Calculations on the (10-10) surface of GaZr4N3 (space group P63/mmc) with the study of adsorption in HSE06+D4 (starting from r2SCAN's structures) yield a H adsorption energy (HSE06+D4) of -0.85 eV, a N adsorption energy (HSE06+D4) of -1.89 eV and an E_ads(H) − E_ads(N) (HSE06+D4) of 1.04 eV.
Calculations on a (100)-oriented CuZr2S4 surface (space group Fd-3m) with the study of adsorption in HSE06+D4 (starting from r2SCAN's structures) (remark: on one of two sides that nearly tie) yield a H adsorption energy (HSE06+D4) of 0.39 eV.
With the study of adsorption in HSE06+D4 (starting from r2SCAN's structures), we obtain for a (110)-oriented Ga4GeSb2Te surface (space group I-4) (slab: large) (remark: at this coverage) a H adsorption energy (HSE06+D4) of -0.03 eV.